According to r2SCAN+rVV10, trigonal Ca2Mg3CdN4 [P3m1, No. 156] has a total spin moment per formula unit of 0.00 μB. At the r2SCAN level, Sc2HfZn3 [P-3m1] shows a total spin moment per formula unit of 0.00 μB. At the PBE0 level, CuAu-ordered CuInS2 shows a total spin moment per formula unit of 0.00 μB. According to PBEsol, alpha-Sr2VO4 (remark: other calculations of this phase find no net moment) has a total spin moment per formula unit of 0.82 μB. At the r2SCAN+U level, monoclinic Na2CuP2O7 [P21/c, No. 14] shows a total spin moment per formula unit of 1.00 μB. At the r2SCAN level, CsAcHg4 [P6/mmm] shows a total spin moment per formula unit of 0.00 μB. At the r2SCAN level, Ru34SiO2 [P-3m1] shows a total spin moment per formula unit of 0.00 μB. According to r2SCAN+rVV10, AgAl2SbSe2 [I-4m2] has a total spin moment per formula unit of 0.00 μB.